formula; symmetry; case; functional; remark; result
tetragonal AgCuInGaTe₄; I-4; electrons; r2SCAN + spin-orbit coupling; The undoped crystal's own electrons and holes change the coefficient by 10 μV/K or more up to 10¹⁸ per cm³ at 900 K, and the second set's often at heavier doping and lower temperature too. Those values hang on the gap, and on giving electrons and holes the same relaxation time. r2SCAN usually makes a gap too narrow. HSE06 gives these bands a gap of 0.90 eV; "Seebeck coefficient at 600 K (doping 1e+18 per cm³) -253 μV/K; Seebeck coefficient at 600 K (doping 1e+19 per cm³) -121 μV/K; Seebeck coefficient at 600 K (doping 1e+20 per cm³) -96 μV/K"
tetragonal CoAsO₄; I4₁md; electrons; HSE06 + spin-orbit coupling; -; "Seebeck coefficient at 600 K (doping 1e+18 per cm³) -497 μV/K; Seebeck coefficient at 600 K (doping 1e+19 per cm³) -304 μV/K; Seebeck coefficient at 600 K (doping 1e+20 per cm³) -149 μV/K; Seebeck coefficient at 600 K (doping 1e+21 per cm³) -112 μV/K"
monoclinic NbSeBr₃; P2/c; electrons; HSE06 + spin-orbit coupling; -; "Seebeck coefficient at 600 K (doping 1e+18 per cm³) -679 μV/K; Seebeck coefficient at 600 K (doping 1e+19 per cm³) -481 μV/K; Seebeck coefficient at 600 K (doping 1e+20 per cm³) -286 μV/K; Seebeck coefficient at 600 K (doping 1e+21 per cm³) -102 μV/K"
cubic Ba₂CaSeO₆; Fm-3m; electrons; r2SCAN + spin-orbit coupling; -; "Seebeck coefficient at 600 K (doping 1e+18 per cm³) -511 μV/K; Seebeck coefficient at 600 K (doping 1e+19 per cm³) -315 μV/K; Seebeck coefficient at 600 K (doping 1e+20 per cm³) -143 μV/K; Seebeck coefficient at 600 K (doping 1e+21 per cm³) -84 μV/K"
SrSn3Te4; P4/mmm; electrons; r2SCAN + spin-orbit coupling; The undoped crystal's own electrons and holes change the coefficient by 10 μV/K or more up to 10¹⁹ per cm³ at 600 K and up to 10¹⁹ at 900 K, and the second set's often at heavier doping and lower temperature too. Those values, of which some even have their sign reversed, hang on the gap, and on giving electrons and holes the same relaxation time. r2SCAN usually makes a gap too narrow. HSE06 gives these bands a gap of 0.29 eV; "Seebeck coefficient at 600 K (doping 1e+18 per cm³) -22 μV/K; Seebeck coefficient at 600 K (doping 1e+19 per cm³) -221 μV/K; Seebeck coefficient at 600 K (doping 1e+20 per cm³) -148 μV/K; Seebeck coefficient at 600 K (doping 1e+21 per cm³) -95 μV/K"
Bi2Te3; C2/m; electrons; HSE06 + spin-orbit coupling; -; "Seebeck coefficient at 600 K (doping 1e+18 per cm³) -66 μV/K; Seebeck coefficient at 600 K (doping 1e+19 per cm³) -145 μV/K; Seebeck coefficient at 600 K (doping 1e+20 per cm³) -105 μV/K; Seebeck coefficient at 600 K (doping 1e+21 per cm³) -27 μV/K"
MgHgSe2; R3m; electrons; r2SCAN + spin-orbit coupling; The undoped crystal's own electrons and holes change the coefficient by 10 μV/K or more up to 10¹⁸ per cm³ at 900 K, and the second set's often at heavier doping and lower temperature too. Those values hang on the gap, and on giving electrons and holes the same relaxation time. r2SCAN usually makes a gap too narrow. HSE06 gives these bands a gap of 1.00 eV; "Seebeck coefficient at 600 K (doping 1e+18 per cm³) -278 μV/K; Seebeck coefficient at 600 K (doping 1e+19 per cm³) -117 μV/K"
triclinic ordered Hf₀.₅Ti₀.₅O₂; P-1; electrons; r2SCAN + spin-orbit coupling; The electrons are so heavy that they may hop rather than move in bands, which the calculation assumes; "Seebeck coefficient at 600 K (doping 1e+18 per cm³) -846 μV/K; Seebeck coefficient at 600 K (doping 1e+19 per cm³) -647 μV/K; Seebeck coefficient at 600 K (doping 1e+20 per cm³) -449 μV/K; Seebeck coefficient at 600 K (doping 1e+21 per cm³) -252 μV/K"